DFT results

C40 WSi2, +1% uniaxial strain along [1-100], other dimensions held; sX-LDA; calculated direct band gap 0.870 eV
Co2NiZnC (P4/mmm); DFT-r2SCAN; DOS(EF) 0.16 per eV per atom
ZrS3 (P2_1/m, #11); r²SCAN+rVV10 and r²SCAN; position of the strongest Raman peak 537 cm⁻¹; percentage share of the strongest Raman line in the spectrum's area 46; Raman scattering efficiency of the most intense mode 3600 ×10⁻⁹ per cm per sr; total Raman efficiency S_tot 8000 ×10⁻⁹ per cm per sr; average ion-clamped dielectric constant 6.98
SrNiSi (Pnma, #62); DFT-r2SCAN; mean Bader charge on strontium atoms 1.37 e; mean Bader charge on nickel atoms -0.80 e; mean Bader charge on silicon atoms -0.57 e
Pd3Sn (R-3m, #166); PBEsol+DMFT; highest long-lived on-site d-electron moment in the paramagnetic (PM) phase 0.012 μB; maximum instantaneous local moment of a d shell 0.674 μB; quasiparticle mass renormalisation 1.027
La2Cu2SnSi (P-6m2, #187); DFT-r2SCAN; shear modulus G 38.3 GPa; E-modulus 98.7 GPa; Poisson ratio 0.29; D_calc 6.51 g/cm³; bulk modulus (K) 75.4 GPa; universal anisotropic index 0.59
BiZnO3 (R3, #146); DFT-r2SCAN; elastic stiffness C11 213 GPa; elastic stiffness C12 129 GPa; elastic stiffness C13 83.2 GPa; elastic stiffness C33 179 GPa; elastic stiffness C44 32.4 GPa; elastic stiffness C14 7.6 GPa
Na3Y2TiTe6 (C2/m, #12); r²SCAN+rVV10; normalized first moment of the occupied Te 5p projected density of states about the VBM -2.34 eV